Calculated properties

C6H8CuIN2 (No. 14); r2SCAN+rVV10; N–H nearest-neighbor distance: 1.02 Å; H–C nearest-neighbor distance: 1.08 Å; N–C nearest-neighbor distance: 1.34 Å; minimum C–C interatomic distance: 1.38 Å; N–Cu nearest-neighbor distance: 2.01 Å; Cu–I nearest-neighbor distance: 2.59 Å
CdZn4S2Te3 (No. 160), (10-10) biaxial strain, ε = -0.8%; DFT-HSE06; calculated bandgap energy: 1.33 eV
Sr5BiNi2O10 (No. 139), (001) facet, top layer O, then O and 2 Sr; DFT-r2SCAN; workfunction: 3.47 eV
RbAg2(CO3)2 (No. 2); DFT-r2SCAN; principal EFG component V_zz at the C site: 2.83 ×10²¹ V/m²; electric field gradient asymmetry η at the carbon nucleus: 0.29
Ca2SiS4 (No. 40); DFT-r2SCAN; shear modulus: 21.2 GPa; E: 54.5 GPa; Poisson coefficient: 0.28; density: 2.47 g/cm^3; bulk modulus (K): 41.2 GPa; universal anisotropy: 0.27
Ti4Ga5Al (No. 83); DFT-r2SCAN; interband part of Im ε(ω) at a photon energy of 3 eV: 17; interband part of Im ε(ω) at a photon energy of 5 eV: 16
MgCrPd14 (No. 123); DFT-r2SCAN; principal EFG component V_zz at the Mg site: -0.08 ×10²¹ V/m²; electric field gradient asymmetry η at the magnesium nucleus: 0.00; unsigned quadrupole coupling constant (QCC) of Mg: 0.382 MHz; max. NQR freq. (Mg): 0.115 MHz; principal EFG component V_zz at the Cr site: 0.90 ×10²¹ V/m²; electric field gradient asymmetry η at the chromium nucleus: 0.00
RuOsB2 (P-6m2); DFT-r2SCAN; V/N: 10.2 Å³ per atom
YCr4C4 (No. 87); DFT-r2SCAN; volume dependence of the magnetic moment, ∂ln m/∂ln V: 2.66; bulk modulus (K): 202 GPa
Rb3YNp2Te6 (No. 12); r2SCAN+rVV10; energy above the ground-state hull: 2 meV/atom; E_coh: 4.15 eV atom⁻¹; density: 5.75 g/cm^3; formation energy per atom including spin-orbit coupling: -1.465 eV atom⁻¹
C15H15NO3 (No. 4); r2SCAN+rVV10; density of states effective mass for electrons: 14 m₀; effective density of states in the conduction band at 300 K: 1.3e+21 cm^-3; energy offset of the second conduction band from the first: 0.00 eV; hole mass: 17 m₀; DOS effective mass m*_DOS (holes): 11 m₀; VB effective density of states at 300 K: 9.8e+20 cm^-3
Pd9Ga2Sb (No. 123); DFT-r2SCAN; absorption cross section per unit volume of a small sphere in water from 400 to 700 nm: 12 μm²/μm³; absorption cross section per unit volume of a small sphere in water from 700 to 1350 nm: 2.8 μm²/μm³
CsAgPb2Br6 (No. 146); r2SCAN+rVV10; occupation n_5p per Cs atom: 6.0; normalized first moment of the occupied Cs 5p projected density of states about the VBM: -7.43 eV; occupation n_4d per Ag atom: 9.9; normalized first moment of the occupied Ag 4d projected density of states about the VBM: -1.90 eV; occupation n_6s per Pb atom: 2.0; normalized first moment of the occupied Pb 6s projected density of states about the VBM: -6.81 eV
V2GaAl2 (No. 15); DFT-r2SCAN; formation enthalpy: -0.24 eV atom⁻¹
ZrOS (No. 198), S on the O site; r2SCAN with HSE06 band edges (remark: further charges may be stable); transition level (4+/2+) above E_v: 0.44 eV; transition level (4+/2+) below E_c: 3.10 eV; double donor level (2+/1+) above E_v: 0.79 eV; double donor level (2+/1+) below E_c: 2.75 eV; donor level (1+/0) above E_v: 0.85 eV; donor level (1+/0) below E_c: 2.69 eV
LaRhP (P-6m2); rev-vdW-DF2; electronic DOS in a window of about ±0.2 eV centered on the Fermi energy: 0.680 states/eV per atom; ⟨v_F⟩: 4.026 10⁵ m/s